r2SCAN predicts that Ca3MoO6 (space group R-3) has a unit-cell volume (hexagonal axes, 60 atoms) of 827.4 Å³. r2SCAN predicts that KGdSnO4 (space group P-421m) has a unit-cell volume (28 atoms) of 418.6 Å³. GFN1-xTB (tight binding) gives SiSn (space group P63mc) a unit-cell volume of 109.9 Å³ and a number of atoms in the cell of 4. r2SCAN predicts that Ga2Al4CrV4SiO24 (space group P1) has a unit-cell volume of 424.4 Å³, a number of atoms in the cell of 36 and a volume per atom of 11.79 Å³. r2SCAN+rVV10 gives low clinoferrosilite (ferrous metasilicate) a unit-cell volume of 430.4 Å³ and a number of formula units Z of 8. BEEF-vdW predicts that Al2NP (space group P3m1) has a unit-cell volume (Z = 2) of 122.4 Å³. BEEF-vdW predicts that NiAs-type IrSn (space group P63/mmc) has a unit-cell volume of 80.86 Å³ and a number of atoms in the cell of 4. r2SCAN predicts that FeMo2S4 (space group C2/c) has a unit-cell volume of 921.8 Å³ and a number of formula units Z of 8. PET-OMAD-S (machine-learned potential) predicts that MoSiC2 (space group R3m) has a unit-cell volume (hexagonal axes, Z = 3) of 137.2 Å³ and a volume per atom of 11.43 Å³. HSE06 gives Au5Si3 (space group P4/mmm) a unit-cell volume of 135.2 Å³ and a number of atoms in the cell of 8. r2SCAN gives NbVBr6 (space group Fm-3m) a unit-cell volume of 1112 Å³, a number of atoms in the cell of 32 and a volume per atom of 34.75 Å³. HSE06+D3 predicts that AgCuHgGeTe4 (space group I-4) has a unit-cell volume (16 atoms) of 462.1 Å³. r2SCAN+rVV10 gives silica (SiO2) (space group P2/m) a unit-cell volume of 711.8 Å³ and a number of formula units Z of 16. PET-MAD-S 1.6 (machine-learned potential) predicts that WMo2Al (space group Ama2) has a unit-cell volume of 244.7 Å³ and a number of formula units Z of 4. r2SCAN gives MnCu2 (space group C2/m) a unit-cell volume (36 atoms) of 445.7 Å³ and a volume per atom of 12.38 Å³. r2SCAN predicts that sodium yttrium fluoride (NaYF4) (space group I41/amd) has a unit-cell volume (Z = 4) of 312.0 Å³.